Calculated properties

* Ca1 In4 Ni2 Sr1 [Amm2]: r2SCAN ΔE_f -0.42 eV atom⁻¹
* Co6 Mo1 Ta1 [P-6m2]: SevenNet-0 (machine-learned potential) ΔE_f -0.18 eV atom⁻¹
* MoMn3Pd12 [P4/mmm]: r2SCAN ΔE_f -0.29 eV atom⁻¹
* Br1 N1 Zn2 [Pna2_1]: vdW-DF-cx (remark: doubtful: it includes the strain energy of another functional's geometry) ΔE_f -0.57 eV atom⁻¹